Formula  Symmetry  Functional  Result
Sr2Pd3BiSb4  P-4m2  r2SCAN+rVV10  Sb 5s electron count per atom (filled states) 1.7; mean energy of the filled antimony 5s states measured from the Fermi level -9.54 eV; Sb 5p electron count per atom (filled states) 3.7; mean energy of the filled antimony 5p states measured from the Fermi level -3.18 eV
TlMnInCl4  P2_1/m  r2SCAN+U+rVV10  Tl 6s electron count per atom (filled states) 1.9; centroid of the occupied Tl 6s PDOS (E_VBM = 0) -3.75 eV; Tl 6p electron count per atom (filled states) 0.8; Mn 3d electron count per atom (filled states) 5.2; centroid of the occupied Mn 3d PDOS (E_VBM = 0) -2.99 eV; In 5s electron count per atom (filled states) 1.9
Mg2Ag7Sn2Sb  Cmmm  r²SCAN  Sb 5s electron count per atom (filled states) 1.8; mean energy of the filled antimony 5s states measured from the Fermi level -9.46 eV; Sb 5p electron count per atom (filled states) 3.9; mean energy of the filled antimony 5p states measured from the Fermi level -3.44 eV
VSbO2  C2/m  r2SCAN+U  V 3d electron count per atom (filled states) 3.2; mean energy of the filled vanadium 3d states measured from the Fermi level -2.74 eV; Sb 5s electron count per atom (filled states) 1.8; mean energy of the filled antimony 5s states measured from the Fermi level -8.84 eV; Sb 5p electron count per atom (filled states) 2.4; mean energy of the filled antimony 5p states measured from the Fermi level -4.54 eV
LaRh2B2  I4/mmm  r²SCAN  B 2p electron count per atom (filled states) 2.3; mean energy of the filled boron 2p states measured from the Fermi level -3.55 eV
SrRhPt2Ga4  R-3m  r²SCAN  Rh 4d electron count per atom (filled states) 8.4; mean energy of the filled rhodium 4d states measured from the Fermi level -2.76 eV; Pt 5d electron count per atom (filled states) 9.0; mean energy of the filled platinum 5d states measured from the Fermi level -3.83 eV; Ga 4s electron count per atom (filled states) 1.2; mean energy of the filled gallium 4s states measured from the Fermi level -6.81 eV
Cu2AsS3  Cc  r²SCAN  Cu 3d electron count per atom (filled states) 9.6; mean energy of the filled copper 3d states measured from the Fermi level -2.20 eV; As 4s electron count per atom (filled states) 1.8; mean energy of the filled arsenic 4s states measured from the Fermi level -10.79 eV; As 4p electron count per atom (filled states) 2.7; S 3p electron count per atom (filled states) 4.7
NaMoO3F  P21/m  r²SCAN  Mo 4d electron count per atom (filled states) 3.3; centroid of the occupied Mo 4d PDOS (E_VBM = 0) -3.69 eV; O 2p electron count per atom (filled states) 4.7; centroid of the occupied O 2p PDOS (E_VBM = 0) -1.98 eV; F 2p electron count per atom (filled states) 5.7; centroid of the occupied F 2p PDOS (E_VBM = 0) -2.09 eV
Y5NiBi2  Pnma  r2SCAN+rVV10  Bi 6p electron count per atom (filled states) 3.8; mean energy of the filled bismuth 6p states measured from the Fermi level -3.07 eV
Y2Pt9Al  Cmmm  r²SCAN  Y 4d electron count per atom (filled states) 1.9; mean energy of the filled yttrium 4d states measured from the Fermi level -3.23 eV; Pt 5d electron count per atom (filled states) 9.0; mean energy of the filled platinum 5d states measured from the Fermi level -3.46 eV; Al 3p electron count per atom (filled states) 2.2; mean energy of the filled aluminum 3p states measured from the Fermi level -4.34 eV
Rb4TlNi3F12  Im-3m  r2SCAN+U  Ni 3d electron count per atom (filled states) 8.1; centroid of the occupied Ni 3d PDOS (E_VBM = 0) -3.48 eV; F 2p electron count per atom (filled states) 5.7; centroid of the occupied F 2p PDOS (E_VBM = 0) -4.22 eV
Na3SrEu2Bi3  Amm2  r2SCAN+rVV10  Eu 5d electron count per atom (filled states) 1.3; Eu 4f electron count per atom (filled states) 7.0; centroid of the occupied Eu 4f PDOS (E_VBM = 0) -0.13 eV; Bi 6s electron count per atom (filled states) 1.7; centroid of the occupied Bi 6s PDOS (E_VBM = 0) -10.55 eV; Bi 6p electron count per atom (filled states) 4.4
Sr3Mg2Al9  Immm  r²SCAN  Al 3p electron count per atom (filled states) 2.6; mean energy of the filled aluminum 3p states measured from the Fermi level -2.66 eV
BaRh2Ga2  Fddd  r²SCAN  Ga 4p electron count per atom (filled states) 2.1; mean energy of the filled gallium 4p states measured from the Fermi level -2.55 eV
Co2Rh4Ir3  C2/m  r²SCAN  Co 3d electron count per atom (filled states) 7.6; mean energy of the filled cobalt 3d states measured from the Fermi level -2.93 eV; Rh 4d electron count per atom (filled states) 8.2; mean energy of the filled rhodium 4d states measured from the Fermi level -3.17 eV; Ir 5d electron count per atom (filled states) 7.9; mean energy of the filled iridium 5d states measured from the Fermi level -3.64 eV
Sr3InO  C2/m  r2SCAN+rVV10  In 5s electron count per atom (filled states) 1.6; mean energy of the filled indium 5s states measured from the Fermi level -5.16 eV; In 5p electron count per atom (filled states) 3.2; mean energy of the filled indium 5p states measured from the Fermi level -1.07 eV; O 2p electron count per atom (filled states) 5.4; mean energy of the filled oxygen 2p states measured from the Fermi level -4.07 eV
Ba2NF  R-3m  r²SCAN  Ba 5p electron count per atom (filled states) 5.9; centroid of the occupied Ba 5p PDOS (E_VBM = 0) -12.49 eV; N 2p electron count per atom (filled states) 4.8; centroid of the occupied N 2p PDOS (E_VBM = 0) -0.36 eV; F 2p electron count per atom (filled states) 5.7; centroid of the occupied F 2p PDOS (E_VBM = 0) -5.60 eV
C28H22N2O18Sm2  P-1  r2SCAN+rVV10  C 2p electron count per atom (filled states) 2.6; centroid of the occupied C 2p PDOS (E_VBM = 0) -5.26 eV; O 2p electron count per atom (filled states) 4.7; centroid of the occupied O 2p PDOS (E_VBM = 0) -3.46 eV
Co(BF4)F  C2/c  r2SCAN+U  Co 3d electron count per atom (filled states) 7.1; centroid of the occupied Co 3d PDOS (E_VBM = 0) -2.34 eV; B 2p electron count per atom (filled states) 0.8; centroid of the occupied B 2p PDOS (E_VBM = 0) -7.44 eV; F 2p electron count per atom (filled states) 5.6; centroid of the occupied F 2p PDOS (E_VBM = 0) -4.79 eV
BaBiBO4  P21/m  r²SCAN  B 2p electron count per atom (filled states) 0.9; centroid of the occupied B 2p PDOS (E_VBM = 0) -4.71 eV; O 2p electron count per atom (filled states) 5.1; centroid of the occupied O 2p PDOS (E_VBM = 0) -2.59 eV
monazite-type LaAsO4  P2_1/c  r²SCAN  As 4p electron count per atom (filled states) 1.2; centroid of the occupied As 4p PDOS (E_VBM = 0) -4.19 eV; O 2p electron count per atom (filled states) 4.9; centroid of the occupied O 2p PDOS (E_VBM = 0) -1.87 eV
CsYIn2I6  R3  r2SCAN+rVV10  Cs 5p electron count per atom (filled states) 6.0; centroid of the occupied Cs 5p PDOS (E_VBM = 0) -8.65 eV; Y 4d electron count per atom (filled states) 1.8; In 5s electron count per atom (filled states) 1.9; centroid of the occupied In 5s PDOS (E_VBM = 0) -3.08 eV; In 5p electron count per atom (filled states) 1.0
K5NaO2Br2  Amm2  r2SCAN+rVV10  K 3p electron count per atom (filled states) 6.0; centroid of the occupied K 3p PDOS (E_VBM = 0) -13.81 eV; O 2p electron count per atom (filled states) 5.4; centroid of the occupied O 2p PDOS (E_VBM = 0) -0.50 eV; Br 4p electron count per atom (filled states) 5.7; centroid of the occupied Br 4p PDOS (E_VBM = 0) -3.91 eV
Ba3Au2As4  C2/m  r2SCAN+rVV10  Ba 5p electron count per atom (filled states) 6.0; mean energy of the filled barium 5p states measured from the Fermi level -13.51 eV; Au 5d electron count per atom (filled states) 9.7; mean energy of the filled gold 5d states measured from the Fermi level -4.72 eV; As 4s electron count per atom (filled states) 1.8; mean energy of the filled arsenic 4s states measured from the Fermi level -10.58 eV